Computed values

Formula & Space group & Theory & Result \\
\hline
Li2MgGe & P63mc & hybrid DFT (HSE06) & cell volume (8 atoms) 139.5 Å³; volume per atom 17.44 Å³ \\
Fe-Ni-Al compound FeNiAl$_2$ & P4/mmm, #123 & hybrid DFT (HSE06) & volume of the unit cell 46.03 Å³; number of formula units Z 1 \\